First-principles data

GaS (space group R-3m), under uniaxial strain of -1.2% in the [11-20] direction; DFT-r2SCAN; mean electron effective mass: 0.53 m_e
Hf3TeCl7 (space group Cm); r2SCAN+rVV10; mean electron effective mass: 2.40 m_e
ordered Ge0.125Si0.875 (space group Cm), +0.8% (010) biaxial strain; DFT (LDA) (remark: doubtful); mean electron effective mass: 0.27 m_e
C5H8N2 (space group P21/c); r2SCAN+rVV10; mean electron effective mass: 3.90 m_e
TlNO3-II (space group P31); DFT-r2SCAN; mean electron effective mass: 4.00 m_e
Rb3KCl4 (space group Pm-3m); r2SCAN+rVV10; mean electron effective mass: 0.44 m_e
BiLi2SbO4 (space group P2/m); r2SCAN+D3(BJ); mean electron effective mass: 0.41 m_e
CdAu2GeS4 (space group Pmn2_1); DFT-PBEsol; mean electron effective mass: 0.43 m_e
Ru2Cd2O7 (space group Fd-3m); DFT-r2SCAN; mean electron effective mass: 1.40 m_e
HgBe3S4 (space group P-43m); DFT-PBEsol; mean electron effective mass: 0.21 m_e
NiPbTl2F6 (space group Pmmn); r2SCAN+U; mean electron effective mass: 0.86 m_e
C13H14ClN3O3 (space group P-1); r2SCAN+rVV10; mean electron effective mass: 25.00 m_e
BaBi15Ti12O48 (space group P1); DFT-r2SCAN; mean electron effective mass: 24.00 m_e
In2ScLaO6 (space group R-3); optPBE-vdW; mean electron effective mass: 0.41 m_e
Na2MgH4 (space group I4/mmm); LDA (VWN) (remark: doubtful); mean electron effective mass: 0.57 m_e
SmCaCsCl6 (space group P-31c); r2SCAN+rVV10; mean electron effective mass: 9.40 m_e
In3Cs (space group I-4m2); DFT-r2SCAN; mean electron effective mass: 0.15 m_e
BeNa2GeS4 (space group I-4); DFT-r2SCAN; mean electron effective mass: 2.10 m_e
C15H14F2N2Si (space group P-1); r2SCAN+rVV10; mean electron effective mass: 11.00 m_e
TlScS2O8 (space group P-3m1); DFT-r2SCAN (remark: doubtful); mean electron effective mass: 1.27 m_e
ZrCaO3 (space group R3c); DFT-r2SCAN; mean electron effective mass: 2.20 m_e
CaMg2Al6O12 (space group P-6); DFT-r2SCAN; mean electron effective mass: 1.30 m_e
Rb2CsPO4 (space group I-42m); DFT-r2SCAN; mean electron effective mass: 0.46 m_e
α-SmB3O6; DFT-r2SCAN; mean electron effective mass: 2.40 m_e